First-principles data

We ran WC on CaZrN2 [R-3m, #166] and found that its volume of the conventional unit cell (hexagonal axes) is 157.2 Å³ and its number of formula units Z is 3.
We ran r2SCAN meta-GGA on W3O6(BO3)2 [P1] and found that its volume of the conventional unit cell is 248.7 Å³ and its number of formula units Z is 1.
We ran PET-OMat-S (machine-learned potential) on Ga4Al4N7Sb [Cm, #8] and found that its volume of the conventional unit cell (32 atoms) is 413.6 Å³.
We ran r2SCAN meta-GGA on InBi [P4/nmm] and found that its volume of the conventional unit cell is 126.1 Å³, its number of formula units Z is 2 and its volume per atom is 31.53 Å³.
We ran r2SCAN+U+rVV10 on CsRbCo2Br8 [P-1, #2] and found that its volume of the conventional unit cell is 422.5 Å³ and its number of formula units Z is 1.
We ran DFT-LDA on NiAuIn4 [P4/mmm, #123] and found that its volume of the conventional unit cell is 122.8 Å³ and its number of formula units Z is 1.
We ran MS2 on InGaZnO4 [R3m, #160] and found that its volume of the conventional unit cell (hexagonal axes) is 244.8 Å³, its number of atoms in the cell is 21 and its volume per atom is 11.66 Å³.
When Na2PtO2 [Immm, #71] is calculated with r2SCAN meta-GGA, the volume of the conventional unit cell is 135.2 Å³, the number of formula units Z is 2 and the volume per atom is 13.52 Å³.
We ran DFT (PBEsol) on VSbO5 [C2/c, #15] and found that its volume of the conventional unit cell (28 atoms) is 407.5 Å³.
We ran r2SCAN meta-GGA on PaP2 [P4/nmm, #129] and found that its volume of the conventional unit cell (Z = 2) is 117.4 Å³.
When GeO2 [Fm-3m, #225] is calculated with HSE06 hybrid DFT, the volume of the conventional unit cell (Z = 4) is 105.5 Å³.
We ran DFT (PBEsol) on D022 VNi3 and found that its volume of the conventional unit cell (8 atoms) is 86.09 Å³ and its volume per atom is 10.76 Å³.
When Ba4Ni [Fdd2, #43] is calculated with DFT (PBEsol), the volume of the conventional unit cell (40 atoms) is 1916 Å³.
When Cd2AsH [P4/mmm, #123] is calculated with r2SCAN meta-GGA, the volume of the conventional unit cell (Z = 1) is 73.30 Å³ and the volume per atom is 18.33 Å³.
When ilmenite MgSnO3 is calculated with rigid-ion Morse (force field), the volume of the conventional unit cell (hexagonal axes) is 343.6 Å³ and the number of atoms in the cell is 30.
We ran r2SCAN meta-GGA on SrCdSnH2 [P3m1, #156] and found that its volume of the conventional unit cell is 96.84 Å³ and its number of formula units Z is 1.